DFT results

Q: What does PET-MAD, harmonic, on a structure that the potential relaxed and DFT didn't give for Cu4WO5 (space group Cm, No. 8)?
A: The ratio of the lowest phonon gap's upper edge to its lower (1 if there is no gap) by a learned potential is 1.22, the zero-point energy by a learned potential is 59.8 meV per atom and the vibrational entropy at 298 K by a learned potential is 266 J/(mol K).

Q: What does PBEsol+DMFT give for Mg3Ti2Ru (space group P4/mmm, No. 123)?
A: The electronic heat capacity coefficient γ is 18.054 mJ/(mol K²).

Q: What does r2SCAN+U, harmonic give for V2O5 (space group P21/c, No. 14)?
A: The ratio of the lowest phonon gap's upper edge to its lower (1 if there is no gap) by r2SCAN+U is 1.24, the zero-point energy by r2SCAN+U is 76.8 meV per atom and the vibrational entropy at 298 K by r2SCAN+U is 133.7 J/(mol K).
Experiment gives V2O5 (orthorhombic, Pmmn) a standard entropy of 131 J/(mol K) (298 K).

Task: estimate the r2SCAN+rVV10 result for amorphous Al73Ta27 oxide (remark: a learned potential made the glass).
Answer: vibrational entropy at 300 K 1.85 k_B per atom and zero-point energy 85.0 meV/atom

Task: estimate the DFT (PBEsol) result for HfPdSi (space group P-62m, No. 189).
Answer: lowest optical phonon at the zone centre (negative if imaginary) 94.77 cm⁻¹, mean linear thermal expansion coefficient at 300 K 8.743 10⁻⁶/K, mean Grüneisen parameter at 300 K 1.982, heat capacity at constant pressure at 300 K 70.32 J/(mol K) and entropy at 298.15 K 94.86 J/(mol K)

Task: estimate the PBEsol+DMFT result for a free-standing 2D crystal of Ta2NiS4 (space group P-3m1, No. 164) (2-layer).
Answer: electronic heat capacity coefficient γ 21.420 mJ/(mol K²)

Q: What does r2SCAN meta-GGA give for GaNbO4 (space group C2/m, No. 12)?
A: The isochoric heat capacity (50 K) is 12.0 J/(mol K), the isochoric heat capacity (100 K) is 42.6 J/(mol K), the isochoric heat capacity (200 K) is 87.6 J/(mol K), the isochoric heat capacity (298 K) is 111.0 J/(mol K), the isochoric heat capacity (600 K) is 136.8 J/(mol K) and the isochoric heat capacity (1000 K) is 144.6 J/(mol K).

Task: estimate the r2SCAN meta-GGA result for Sc5In2Si (space group I4/mcm).
Answer: energy above hull 29 meV/atom, cohesive energy 4.27 eV/atom, states at Fermi level 0.86 per eV per atom, unenhanced Sommerfeld coefficient 16.24 mJ/(mol K²) and density 4.60 g/cm³

Task: estimate the r2SCAN+rVV10 result for melt-quenched amorphous HfSiTiOx (Hf:Si:Ti = 67:27:6) (remark: a learned potential made the glass).
Answer: vibrational entropy at 300 K 2.24 k_B per atom and zero-point energy 77.8 meV/atom

Q: What does r2SCAN+rVV10 give for CsSrCrS4 (space group P21/m, No. 11)?
A: The energy above hull is 111 meV/atom, the cohesive energy is 4.05 eV/atom, the states at Fermi level is 0.37 per eV per atom, the unenhanced Sommerfeld coefficient is 6.02 mJ/(mol K²) and the density is 3.48 g/cm³.

Q: What does r2SCAN meta-GGA give for Ba2Ag3GaAl4 (space group P-4m2, No. 115)?
A: The energy above hull is 86 meV/atom, the cohesive energy is 3.25 eV/atom, the states at Fermi level is 0.53 per eV per atom, the unenhanced Sommerfeld coefficient is 12.6 mJ/(mol K²) and the density is 5.49 g/cm³.

Q: What does PBEsol+DMFT give for V2Ni3 (space group Cmcm, No. 63)?
A: The electronic heat capacity coefficient γ is 31.805 mJ/(mol K²).

Q: What does r2SCAN meta-GGA give for InSn3 (space group I4/mmm)?
A: The energy above hull is 171 meV/atom, the cohesive energy is 2.87 eV/atom, the states at Fermi level is 0.42 per eV per atom, the unenhanced Sommerfeld coefficient is 3.96 mJ/(mol K²), the density is 7.23 g/cm³ and the formation energy with spin-orbit coupling is 0.176 eV/atom.

Task: estimate the r2SCAN+rVV10 result for Sc5Sb4Te (space group I4/m, No. 87).
Answer: energy above hull 2 meV/atom, cohesive energy 4.67 eV/atom, states at Fermi level 0.26 per eV per atom, unenhanced Sommerfeld coefficient 6.1 mJ/(mol K²), density 5.55 g/cm³ and formation energy with spin-orbit coupling -1.196 eV/atom

Task: estimate the r2SCAN+rVV10 result for melt-quenched amorphous Zr-Hf-O-N (cation ratio Zr:Hf = 62:38, N/(N+O) = 0.38) (remark: a learned potential made the glass).
Answer: vibrational entropy at 300 K 2.37 k_B per atom and zero-point energy 67.7 meV/atom

Q: What does r2SCAN meta-GGA give for Cu2ZnO3 (space group Pmmn)?
A: The vibrational entropy (50 K) is 10.2 J/(mol K), the vibrational entropy (100 K) is 36.0 J/(mol K), the vibrational entropy (200 K) is 90.6 J/(mol K), the vibrational entropy (298 K) is 135.0 J/(mol K), the vibrational entropy (600 K) is 228.6 J/(mol K) and the vibrational entropy (1000 K) is 303.0 J/(mol K).

Task: estimate the PBEsol+DMFT result for TaWCoAl6 (space group P2, No. 3).
Answer: electronic heat capacity coefficient γ 9.693 mJ/(mol K²)

Task: estimate the r2SCAN+rVV10 result for PdZr2Te4 (space group C2/m).
Answer: energy above hull 43 meV/atom, cohesive energy 4.69 eV/atom, states at Fermi level 0.27 per eV per atom, unenhanced Sommerfeld coefficient 4.41 mJ/(mol K²), density 7.21 g/cm³ and formation energy with spin-orbit coupling -0.907 eV/atom

Q: What does PBEsol+DMFT give for Ti3MoAl2 (space group Cmmm, No. 65)?
A: The electronic heat capacity coefficient γ is 5.268 mJ/(mol K²).

Task: estimate the PBEsol+DMFT result for MoCu3 (space group Pmmm, No. 47).
Answer: electronic heat capacity coefficient γ 7.696 mJ/(mol K²)

Q: What does r2SCAN+rVV10 give for Ag3NbSe4 (space group P-43m, No. 215)?
A: The vibrational entropy (50 K) is 65.6 J/(mol K), the vibrational entropy (100 K) is 143.2 J/(mol K), the vibrational entropy (200 K) is 256.0 J/(mol K), the vibrational entropy (298 K) is 329.6 J/(mol K), the vibrational entropy (600 K) is 465.6 J/(mol K) and the vibrational entropy (1000 K) is 567.2 J/(mol K).

Q: What does r2SCAN meta-GGA give for Fe7Ge3 (space group C2/m, No. 12)?
A: The energy above hull is 61 meV/atom, the cohesive energy is 4.44 eV/atom, the states at Fermi level is 0.51 per eV per atom, the unenhanced Sommerfeld coefficient is 12.0 mJ/(mol K²) and the density is 8.05 g/cm³.

Task: estimate the r2SCAN meta-GGA result for NbSbO4 (space group Pna21, No. 33).
Answer: vibrational entropy (50 K) 10.8 J/(mol K), vibrational entropy (100 K) 34.8 J/(mol K), vibrational entropy (200 K) 85.2 J/(mol K), vibrational entropy (298 K) 127.2 J/(mol K), vibrational entropy (600 K) 217.8 J/(mol K) and vibrational entropy (1000 K) 290.4 J/(mol K)

Q: What does r2SCAN meta-GGA give for YNiGe2 (space group Immm, No. 71)?
A: The energy above hull is 14 meV/atom, the cohesive energy is 4.86 eV/atom, the states at Fermi level is 0.36 per eV per atom, the unenhanced Sommerfeld coefficient is 3.44 mJ/(mol K²) and the density is 6.95 g/cm³.

Task: estimate the r2SCAN meta-GGA result for MgPd5Si2 (space group Immm, No. 71).
Answer: energy above hull 110 meV/atom, cohesive energy 4.53 eV/atom, states at Fermi level 0.31 per eV per atom, unenhanced Sommerfeld coefficient 5.76 mJ/(mol K²) and density 8.09 g/cm³

Q: What does r2SCAN meta-GGA give for BaPt4In4 (space group P42/nmc)?
A: The energy above hull is 26 meV/atom, the cohesive energy is 4.51 eV/atom, the states at Fermi level is 0.48 per eV per atom, the unenhanced Sommerfeld coefficient is 10.26 mJ/(mol K²), the density is 11.14 g/cm³ and the formation energy with spin-orbit coupling is -0.656 eV/atom.

Task: estimate the r2SCAN meta-GGA result for Y4PdPS2 (space group P2/m).
Answer: energy above hull 95 meV/atom, cohesive energy 5.52 eV/atom, states at Fermi level 0.45 per eV per atom, unenhanced Sommerfeld coefficient 8.40 mJ/(mol K²) and density 5.16 g/cm³

Q: What does PET-MAD, harmonic, on a structure that the potential relaxed and DFT didn't give for Mg4BAsSe4 (space group Cmc21)?
A: The ratio of the lowest phonon gap's upper edge to its lower (1 if there is no gap) by a learned potential is 1.18, the zero-point energy by a learned potential is 39.9 meV per atom and the vibrational entropy at 298 K by a learned potential is 295 J/(mol K).

Q: What does PBEsol+DMFT give for LaCoBC (space group P4/nmm)?
A: The electronic heat capacity coefficient γ is 18.016 mJ/(mol K²).

Task: estimate the r2SCAN+rVV10 result for melt-quenched amorphous La-Hf-O-N (cation ratio La:Hf = 62:38, N/(N+O) = 0.1) (remark: a learned potential made the glass).
Answer: vibrational entropy at 300 K 2.96 k_B per atom and zero-point energy 55.2 meV/atom

Q: What does r2SCAN meta-GGA give for RbF (space group Pm-3m)?
A: The vibrational entropy (50 K) is 11.8 J/(mol K), the vibrational entropy (100 K) is 32.0 J/(mol K), the vibrational entropy (200 K) is 61.2 J/(mol K), the vibrational entropy (298 K) is 80.0 J/(mol K), the vibrational entropy (600 K) is 114.2 J/(mol K) and the vibrational entropy (1000 K) is 139.6 J/(mol K).
In the lab, RbF (Fm-3m) shows a standard entropy of 18 cal/(mol K) (298 K).

Task: estimate the r2SCAN+U result for CaFe3O5 (space group Cmcm, No. 63).
Answer: vibrational entropy (50 K) 6.3 J/(mol K), vibrational entropy (100 K) 34.2 J/(mol K), vibrational entropy (200 K) 108.0 J/(mol K), vibrational entropy (298 K) 172.8 J/(mol K), vibrational entropy (600 K) 311.4 J/(mol K) and vibrational entropy (1000 K) 422.1 J/(mol K)